Calculations on triclinic Rb₁₂Th₆Se₁₉ (P1) with r2SCAN+rVV10 yield an E_form of -1.75 eV atom⁻¹. Calculations on orthorhombic Hf₄IrCu (Cmmm) with r²SCAN yield a main component Vzz of the EFG tensor at Cu of -4.34 ×10²¹ V/m², a ηQ(Cu) of 0.07, a magnitude of CQ(Cu) of 23.1 MHz and a maximum copper nuclear quadrupole resonance (NQR) frequency of 11.5 MHz. With r²SCAN, we obtain for trigonal CsKHgF₆ (P3m1) (lattice parameters set to CsRbHgF₆ values) a computed band-gap energy of 0.00 eV. With r2SCAN+rVV10, we obtain for orthorhombic CrAsSe₃ (Pnma) a site-projected magnetic moment of Cr of 2.88 μB and a site-projected magnetic moment of As of 0.04 μB. Calculations on orthorhombic Mn₂O(PO₄) (Pnma) with r2SCAN+U yield a density of states effective mass for electrons of 3.1 m_0, a Nc at 300 K of 1.4e+20 per cm³, an energy distance to the next-lowest conduction band with the same spin orientation of 0.00 eV, an energy separation to the opposite-spin conduction band minimum of 1.97 eV, a hole effective mass of 2.4 m_0 and a hole DOS mass mdh of 2.8 m_0. With r²SCAN, we obtain for tetragonal YZn₄Ga₃ (P4/mmm) a CIELAB lightness L* of 79, an a* (CIELAB colour) of -3, a colour coordinate b* of -2 and a C* of 4. Calculations on CuN4S4Cl2 (Pnma) with r2SCAN+rVV10 yield an energy above the convex hull of 410 meV/atom, a crystal binding energy relative to isolated atoms of 3.30 eV atom⁻¹ and a crystal density of 2.66 g/cm3. Calculations on Na4Sn3S8 (C2/c) with r²SCAN yield an elastic constant C46 of 0.8 GPa. Calculations on Hf3V8Sn (P3m1) with r²SCAN yield a largest magnetic moment from the spin density integrated over an atomic sphere of 1.45 μB. With r²SCAN, we obtain for tetragonal Pd₈In₂Se (101) (P4/mmm) (top layer Pd, then In) a workfunction of 4.43 eV. With r2SCAN with hybrid band edges, we obtain for amorphous B2Hf2O7 on InAs (remark: a learned potential made the glass; this method failed its lab check) an electron tunneling barrier of 4.048 eV and a hole tunneling barrier of 3.04 eV. With r²SCAN, we obtain for orthorhombic Sr₈Pt₂Au₃ (Cmmm) an intraband plasma frequency of 2.20 eV, a r.m.s. Fermi speed of 3.14 ×10⁵ m/s, a ρλ of 36.7 ×10⁻¹⁶ Ω m², a lowest Drude plasma frequency of 2.00 eV, a Drude plasma energy (maximum over directions) of 2.34 eV and a ρλ product along the best axis of 33.3 ×10⁻¹⁶ Ω m². With r2SCAN+SOC, we obtain for CB electrons in monoclinic Ag₂CdSnSe₃S (Cm) (remark: The undoped crystal's own electrons and holes change the coefficient by 10 μV/K or more up to 10¹⁸ per cm³ at 600 K and up to 10¹⁹ at 900 K, and the second set's often at heavier doping and lower temperature too. Those values hang on the gap, and on giving electrons and holes the same relaxation time. r2SCAN usually makes a gap too narrow. HSE06 gives these bands a gap of 0.81 eV) a thermoelectric power (TEP) at 600 K with doping of 1e+18 per cubic centimetre of -192 μV K⁻¹ and a thermoelectric power (TEP) at 600 K with doping of 1e+19 per cubic centimetre of -116 μV K⁻¹. With r2SCAN+rVV10, we obtain for triclinic C₁₃H₁₀BrNO₂ (P-1) a hydrostatic pressure coefficient of the energy gap of -99.3 meV/GPa, a computed band gap volume deformation potential of 1.17 eV, a computed derivative of the smallest direct gap with respect to ln V of 1.11 eV and a B of 11.8 GPa. With r²SCAN, we obtain for Cu2O3 (R-3c) (at 600 K) a lattice contribution to the thermal conductivity of 12 W/(m·K), a κL (isotopically pure) of 12 W/(m·K), a κ_lat (grain size 100 nm) of 8.3 W/(m·K), a lattice contribution to the thermal diffusivity of 2.9 mm²/s, an isochoric heat capacity per unit volume of 4.12 MJ/(m³ K) and a heat-capacity-weighted anharmonic phonon linewidth as a percentage of frequency of 2.1. With MACE-MPA-0+D3(BJ) (machine-learned potential), we obtain for tetragonal Bi₂OS₂ (P4/nmm) ((110) in-plane biaxial strain of -3%) a mean atomic volume of 20.5 Å³/atom. With r²SCAN, we obtain for monoclinic Sc₂ZrTiN₄ (P2/m) an intraband plasma frequency of 5.52 eV, a r.m.s. Fermi speed of 6.70 ×10⁵ m/s, a ρλ of 11.3 ×10⁻¹⁶ Ω m², a lowest Drude plasma frequency of 5.26 eV, a Drude plasma energy (maximum over directions) of 5.78 eV and a ρλ product along the best axis of 10.5 ×10⁻¹⁶ Ω m². With r2SCAN+U, we obtain for ilmenite-type NiMnO3 (R-3) a thermal pressure coefficient along the a axis at 300 K of 4.1 MPa/K, a thermal pressure slope ∂Pth/∂T along b at 300 K of 4.1 MPa/K and a compressive thermal stress along c per unit temperature rise in a fixed cell at 300 K of 4.2 MPa/K. Calculations on Cu3IrIn8 (Pm-3m) (at 4.5 GPa) with HSE yield a mean atomic volume of 20.2 Å³/atom. With r2SCAN shifted to the HSE06 gap, we obtain for monoclinic Ba₂TaN₃ (C2/c) a long-wavelength limit of the optical refractive index n∞ of 2.36, an optical permittivity ε_opt of 5.59, an optical constant n at 589 nm of 2.50, a birefringence in the long-wavelength limit of 0.058, a refractive-index anisotropy at 589 nm of 0.063 and an Abbe's number of 12. With r2SCAN+rVV10, we obtain for monoclinic K₃CeBi₂S₆ (C2/m) an energy above the convex hull of 0.0 meV/atom, a crystal binding energy relative to isolated atoms of 3.91 eV atom⁻¹, a crystal density of 4.42 g/cm3 and a formation energy per atom including spin-orbit coupling of -1.293 eV atom⁻¹. With r²SCAN, we obtain for trigonal Rb₄Hf₅O₁₂ (P-3m1) a mean atomic volume of 14.7 Å³/atom. Calculations on hexagonal silver fluoride (P6₃/mmc) with r2SCAN shifted to the HSE06 gap yield a computed excess of the optical onset over the energy gap of 0.46 eV, a direct absorption onset at α = 10 μm⁻¹ of 3.66 eV, a coefficient of direct absorption for 589 nm light of 0.00 per μm and an ideal PCE at 0.5 μm absorber thickness (direct transitions only) of 14.0 %. Calculations on monoclinic C₆H₁₈SSi₂ (C2/c) with r2SCAN+rVV10 yield an energy above the convex hull of 22 meV/atom, a crystal binding energy relative to isolated atoms of 4.01 eV atom⁻¹ and a crystal density of 1.11 g/cm3. Calculations on tetragonal Rb₃Hg₂Cl₂F₅ (I4/mmm) with r2SCAN shifted to the HSE06 gap yield a long-wavelength limit of the optical refractive index n∞ of 1.65, an optical permittivity ε_opt of 2.74, an optical constant n at 589 nm of 1.68, a birefringence in the long-wavelength limit of 0.072, a refractive-index anisotropy at 589 nm of 0.079 and an Abbe's number of 31. With r2SCAN+rVV10, we obtain for C13H9N3O (Cc) a density of states effective mass for electrons of 4.4 m_0, a Nc at 300 K of 2.4e+20 per cm³, an energy difference between the first and second conduction bands of 0.00 eV, a hole effective mass of 2.3 m_0, a hole DOS mass mdh of 6.5 m_0 and a valence-band effective DOS at 300 K of 4.2e+20 per cm³. Calculations on rhombohedral Na₃Mg₃Zr₇NbN₁₄ (R3) with GGA-PBEsol yield a net magnetization of 0.00 Bohr magnetons per atom. Calculations on orthorhombic Rh₆Ga₅Al (Immm) with r²SCAN yield a per-atom electron population of the occupied Al(3p) states of 2.0 and an occupied Al 3p band center relative to the Fermi level of -5.05 eV. With r2SCAN+SOC, we obtain for orthorhombic NbIBr₃ (Immm) a r2SCAN gap with SOC of 0.97 eV. With HSE, we obtain for cubic RePd₁₂ (Im-3) a computed band-gap energy of 0.00 eV. With r2SCANh, we obtain for orthorhombic CN₆O (Pnma) (at a pressure of 4 GPa) a computed Eg (direct) of 4.386 eV and an optical transition energy (median) of 7.517 eV. With r²SCAN, we obtain for tetragonal YSc₂InN₄ (I4/mmm) a me* of 0.36 m_0.